DFT results

Compound; Space group; Method; Remark; Highest-frequency Γ mode without LO–TO splitting [cm⁻¹]
In4Al2PAs5; P3m1; PET-OMat-S+D3(BJ) (machine-learned potential); without LO-TO splitting; 423